Calculated properties

We ran PET-OMAD-S (machine-learned potential) on TlPbI3 in Pm-3m and found that its conventional cell volume (5 atoms) is 235.1 Å³ and its volume per atom is 47.02 Å³.

When NiMo2 in P-3m1 is calculated with EAM (force field), the volume of the unit cell (Z = 1) is 46.54 Å³ and the volume per atom is 15.51 Å³.